Simulation summary

crystal	space group	functional	remark	result	experimental value
ordered Mg₀.₄Cd₀.₂Zn₀.₄S	I4̄m2	r2SCAN	signs depend on the cell's orientation	piezoelectric modulus e15 -0.28 C m⁻²; piezoelectric modulus e31 -0.22 C m⁻²	-
ordered Mg₀.₇₅Hg₀.₂₅Se	P4̄3m	r²SCAN+rVV10 and r²SCAN	signs depend on the cell's orientation	piezoelectric modulus e14 0.27 C m⁻²	-
BaAs2	Pc	r²SCAN+rVV10 and r²SCAN	signs depend on the cell's orientation	piezoelectric modulus e11 0.03 C m⁻²; piezoelectric modulus e12 -0.05 C m⁻²; piezoelectric modulus e13 -0.02 C m⁻²; piezoelectric modulus e15 -0.14 C m⁻²; piezoelectric modulus e24 0.04 C m⁻²; piezoelectric modulus e26 -0.08 C m⁻²	-
CaCoRuO6	P312	PBEsol+U	signs depend on the cell's orientation	piezoelectric modulus e14 -0.25 C m⁻²; piezoelectric modulus e22 -0.51 C m⁻²	-
BiCrTiO₆	P4₂nm	r²SCAN+U and HSE06	signs depend on the cell's orientation	piezoelectric modulus e15 -0.79 C m⁻²; piezoelectric modulus e31 -0.54 C m⁻²; piezoelectric modulus e33 0.24 C m⁻²	-
NaBaBi	P6̄2m	r²SCAN+rVV10 and r²SCAN	signs depend on the cell's orientation	piezoelectric modulus e11 0.11 C m⁻²	-
CdBe4Te5	I-4m2	r²SCAN+rVV10 and r²SCAN	signs depend on the cell's orientation	piezoelectric modulus e15 0.07 C m⁻²; piezoelectric modulus e31 0.13 C m⁻²	-
Ba₅As₂O₂	Ima2	r²SCAN+rVV10 and r²SCAN	signs depend on the cell's orientation	piezoelectric modulus e15 -0.13 C m⁻²; piezoelectric modulus e24 -0.12 C m⁻²; piezoelectric modulus e31 -0.52 C m⁻²; piezoelectric modulus e32 -0.19 C m⁻²; piezoelectric modulus e33 0.74 C m⁻²	-
Dy3CuSnS7	P63	r2SCAN	signs depend on the cell's orientation	piezoelectric modulus e14 0.08 C m⁻²; piezoelectric modulus e15 0.18 C m⁻²; piezoelectric modulus e31 0.08 C m⁻²; piezoelectric modulus e33 -0.84 C m⁻²	-
cesium tetraphenylborate	I4̄2m	r²SCAN+rVV10 and r²SCAN	signs depend on the cell's orientation	piezoelectric modulus e14 0.03 C m⁻²; piezoelectric modulus e36 0.02 C m⁻²	-
ordered Ba₀.₅Sr₀.₅As	P6̄2m	r²SCAN+rVV10 and r²SCAN	signs depend on the cell's orientation	piezoelectric modulus e11 -0.03 C m⁻²	-
ZnIn2Se2S2	P1	r²SCAN+rVV10 and r²SCAN	signs depend on the cell's orientation	piezoelectric modulus e21 0.00 C m⁻²; piezoelectric modulus e22 0.01 C m⁻²; piezoelectric modulus e23 0.00 C m⁻²; piezoelectric modulus e24 0.06 C m⁻²; piezoelectric modulus e25 0.22 C m⁻²; piezoelectric modulus e26 -0.01 C m⁻²	-
rhombohedral KIO3	R3m	r2SCAN	signs depend on the cell's orientation	piezoelectric modulus e15 -0.97 C m⁻²; piezoelectric modulus e22 0.05 C m⁻²; piezoelectric modulus e31 -0.62 C m⁻²; piezoelectric modulus e33 -1.46 C m⁻²	-
ZnGa₂Te₃Se	P1	r²SCAN+rVV10 and r²SCAN	signs depend on the cell's orientation	piezoelectric modulus e11 -0.02 C m⁻²; piezoelectric modulus e12 0.00 C m⁻²; piezoelectric modulus e13 0.00 C m⁻²; piezoelectric modulus e14 -0.04 C m⁻²; piezoelectric modulus e15 -0.07 C m⁻²; piezoelectric modulus e16 0.00 C m⁻²	-
CaZn₂TeO₆	R3	r2SCAN	signs depend on the cell's orientation	piezoelectric modulus e11 -0.55 C m⁻²; piezoelectric modulus e14 -0.15 C m⁻²; piezoelectric modulus e15 0.40 C m⁻²; piezoelectric modulus e22 -0.05 C m⁻²; piezoelectric modulus e31 1.46 C m⁻²; piezoelectric modulus e33 1.28 C m⁻²	-
MgZnS2	Cm	r2SCAN	signs depend on the cell's orientation	piezoelectric modulus e11 0.24 C m⁻²; piezoelectric modulus e12 -0.08 C m⁻²; piezoelectric modulus e13 -0.15 C m⁻²; piezoelectric modulus e15 0.10 C m⁻²; piezoelectric modulus e24 -0.24 C m⁻²; piezoelectric modulus e26 -0.10 C m⁻²	-
sphalerite (zinc sulfide)	-	r2SCAN	signs depend on the cell's orientation	piezoelectric modulus e14 0.13 C m⁻²	piezoelectric coefficient e14 0.147 C/m² (zincblende)
ordered BeGe₀.₅Si₀.₅N₂	I4̄	r2SCAN	signs depend on the cell's orientation	piezoelectric modulus e14 0.09 C m⁻²; piezoelectric modulus e15 -0.05 C m⁻²; piezoelectric modulus e31 -0.05 C m⁻²; piezoelectric modulus e36 0.02 C m⁻²	-
Zn2Sn2AsP3	C2	r2SCAN	signs depend on the cell's orientation	piezoelectric modulus e14 0.02 C m⁻²; piezoelectric modulus e16 -0.04 C m⁻²; piezoelectric modulus e21 -0.07 C m⁻²; piezoelectric modulus e22 -0.01 C m⁻²; piezoelectric modulus e23 0.00 C m⁻²; piezoelectric modulus e25 0.04 C m⁻²	-
Zn₃In₂Se₆	R3	r²SCAN+rVV10 and r²SCAN	signs depend on the cell's orientation	piezoelectric modulus e11 0.11 C m⁻²; piezoelectric modulus e14 0.02 C m⁻²; piezoelectric modulus e15 -0.13 C m⁻²; piezoelectric modulus e22 0.00 C m⁻²; piezoelectric modulus e31 -0.12 C m⁻²; piezoelectric modulus e33 0.19 C m⁻²	-
La₃NiInS₇	P6₃	r²SCAN and HSE06	signs depend on the cell's orientation	piezoelectric modulus e14 -0.04 C m⁻²; piezoelectric modulus e15 0.05 C m⁻²; piezoelectric modulus e31 0.06 C m⁻²; piezoelectric modulus e33 -1.00 C m⁻²	-